Computed values

HgZnS₂ (space group Pmn2₁), La on the Hg site, under the most favorable growth conditions for the defect; r²SCAN with HSE06 band edges; defect formation energy E^f for a mid-gap Fermi level 0.90 eV
anatase (titanium(IV) oxide), Zn at an interstitial site; DD-RSH-CAM (remark: further charges may be stable); ZPL energy for hole capture by the +1 charge state 3.98 eV; E_rel (h⁺ capture at q = +1) 0.94 eV; ⟨ħω⟩ (h⁺ capture, initial q = +1) 94 meV; lower limit of the Huang-Rhys parameter for hole capture at q = +1 10.1; emission peak energy for radiative hole capture in charge state +1 3.04 eV
Cs₂Ac₂ZrSe₆ (space group C2/m), Ac-on-Zr antisite defect; DD-RSH-CAM; (1+/1-) charge transition level above the VBM 0.49 eV; (1+/1-) charge transition level below the CBM 2.88 eV
Mg₂Cd₃Se₅ (space group I4̄m2), negative charge carriers (e⁻); HSE06 + SOC; thermoelectric power at 900 K and a carrier density of 1e+18 cm⁻³ -405 μV K⁻¹; thermoelectric power at 900 K and a carrier density of 1e+19 cm⁻³ -216 μV K⁻¹; thermoelectric power at 900 K and a carrier density of 1e+20 cm⁻³ -72 μV K⁻¹
Fe₈Ir (space group I4/mmm); DFT (r2SCAN); E_form -0.08 eV atom⁻¹
Ti₃VN₄ (space group Cmmm); DFT (r2SCAN); shear modulus 201 GPa; Young's modulus (Y) 488 GPa; Poisson ratio 0.21; theoretical density 5.54 g/cc; inverse volume compressibility 283 GPa; Ranganathan–Ostoja-Starzewski anisotropy index 0.09
NbV3O8 (space group Cm); r²SCAN+U shifted to the HSE06 gap; long-wavelength limit of the optical refractive index n∞ 2.32; optical permittivity ε_opt 5.38; refractive index at a wavelength of 589 nm 2.59; long-wavelength refractive-index anisotropy 0.329; Δn at 589 nm 0.646; direct absorption edge (α = 1 μm⁻¹) 2.28 eV
Na₂TiSb₂S₆ (space group C2/m); DFT (r2SCAN); E_above_hull 35 meV per atom; cohesion energy 3.66 eV atom⁻¹; theoretical density 3.48 g/cc; ΔHf (incl. SOC) -0.955 eV atom⁻¹
Ba₂FeS₃ (space group Pnma), temperature: 600 K; r²SCAN+rVV10; phonon frequency below which 50% of the heat is carried for a grain size of 100 nm 47 cm-1; phonon frequency below which 90% of the heat is carried for a grain size of 100 nm 108 cm-1
Hf₃Zr₃GaSb₂ (space group P6̄2m); DFT (r2SCAN); dNN(Hf–Ga) 2.68 Å; dNN(Hf–Sb) 2.92 Å; dNN(Zr–Sb) 3.02 Å
YScCd (space group I4mm); OFR2; E_form -0.18 eV atom⁻¹
V₂Ni₈Pd (space group P1̄); DFT (r2SCAN); atomic volume 11.2 Å3/atom
BaCaAl₂ (space group Cmcm); DFT (r2SCAN); Ca quadrupolar coupling constant CQ (absolute value) 0.838 MHz; highest Ca NQR frequency 0.178 MHz; main component Vzz of the EFG tensor at Al 1.55 ×10²¹ V/m²; Al quadrupolar asymmetry parameter ηQ 0.07; Al quadrupolar coupling constant CQ (absolute value) 5.48 MHz; highest Al NQR frequency 1.64 MHz
Pb6S5Te (space group P2/m); r²SCAN+rVV10 (remark: doubtful); electron effective mass 0.16 m_e
Tl₃NbSe₄ (space group I4̄3m); r²SCAN and r²SCAN+rVV10; εs 18.5
Ca₂Ag₅Zn₂Al (space group P4/mbm); DFT (r2SCAN); Zn quadrupolar coupling constant CQ (absolute value) 4.94 MHz; highest Zn NQR frequency 1.35 MHz; main component Vzz of the EFG tensor at Al 0.29 ×10²¹ V/m²; Al quadrupolar asymmetry parameter ηQ 0.00; Al quadrupolar coupling constant CQ (absolute value) 1.04 MHz; highest Al NQR frequency 0.313 MHz